## 1T-SnSe2 (No. 164), 2D form, 1-layer slab
PBE+D3(BJ) results
cleavage energy: 0.36 J/m2

## Sn2P2Se6 (No. 7)
r²SCAN+rVV10 results
formation energy: -0.30 eV/atom

## Ba4N2ClF (R-3m)
r²SCAN+rVV10 results
formation energy: -1.84 eV/atom

## magnesium cadmium zinc telluride (MgCdZn2Te4) (No. 6)
DFT-PBEsol results
hole mass (harmonic mean over directions): 0.281 m_e

## CsBF4 (No. 141)
DFT-r2SCAN results
density: 3.57 g/cm³
energy above competing phases: -237 meV/atom
cohesive energy: 4.99 eV/atom
measured: CsBF4 (barite type, Pnma): density 3.305 g/cm³

## Sm3CF5 (No. 160)
DFT-r2SCAN results
density: 7.25 g/cm³
energy above competing phases: 83 meV/atom

## La-Pt-Al compound La2Pt3Al (No. 166)
DFT-PBE results
volume: 20.3 Å³/atom

## Cs2Ce(PO4)2 (No. 164), compare: mixture
DFT (LDA) results
calculated band gap in LDA: 1.69 eV